r²SCAN+rVV10 predicts that C16H10ClN3O2Zn (P2_1/m, no. 11) has an isochoric heat capacity CV at T = 50 K of 73 J/(mol K), an isochoric heat capacity CV at T = 100 K of 142 J/(mol K), an isochoric heat capacity CV at T = 200 K of 238 J/(mol K), an isochoric heat capacity CV at T = 298 K of 323 J/(mol K), an isochoric heat capacity CV at T = 600 K of 531 J/(mol K) and an isochoric heat capacity CV at T = 1000 K of 660 J/(mol K).